| Crystal | Space group | Functional | Result |
|---|---|---|---|
| Hg3Tl | Pm-3m, cubic | DFT-r2SCAN | cell volume 109.2 Å³; number of atoms in the cell 4 |
| Pb4GeSn3 | P2, monoclinic | DFT (LDA) | cell volume 268.3 Å³; number of formula units Z 1 |
| GaAl2As3 | Immm | SevenNet-0 (machine-learned potential) | cell volume 226.2 Å³; number of formula units Z 2 |
| ZrGeO4 | P-4m2, tetragonal | revPBE | cell volume (6 atoms) 67.23 Å³ |
| BaSc6Ge2N4 | P4/mmm, tetragonal | DFT-r2SCAN | cell volume (13 atoms) 217.6 Å³ |
| KHgAlF6 | P-31c, trigonal | DFT-r2SCAN | cell volume (18 atoms) 288.2 Å³ |
| Nb3CN2 | Amm2 | DFT-HSE06 | cell volume (12 atoms) 138.1 Å³ |
| LuO(OH) | P2_1/m, monoclinic | DFT-HSE06 | cell volume 83.76 Å³; number of formula units Z 2 |